First-principles data

Task: estimate the vdW-DF-cx result for Ni₃Pd₄Sn₂ [C2/m, #12].
Answer: density of states within about 0.2 eV of the Fermi level 0.778 states/eV per atom

Task: estimate the r²SCAN result for AsGa₂InN₂ [Imm2, #44] (-1.5% (001) biaxial strain).
Answer: density of states within about 0.2 eV of the Fermi level 0.113 states/eV per atom, energy relative to the unstrained cell 3.476 meV/atom and mean in-plane stress, positive in tension -2.293 GPa